Task: estimate the G₀W₀@r²SCAN (with r²SCAN's spin-orbit coupling added) result for β-cristobalite-type GeO₂ (I4̄2d, no. 122).
Answer: calculated minimum direct band gap (G0W0+SOC) 7.49 eV and lowest direct bandgap relative to the fundamental bandgap (one-shot GW with spin-orbit interaction) 0.20 eV

Task: estimate the G₀W₀@r²SCAN (with r²SCAN's spin-orbit coupling added) result for InSiS₃ (P3̄1m, no. 162).
Answer: calculated minimum direct band gap (G0W0+SOC) 3.25 eV and lowest direct bandgap relative to the fundamental bandgap (one-shot GW with spin-orbit interaction) 0.68 eV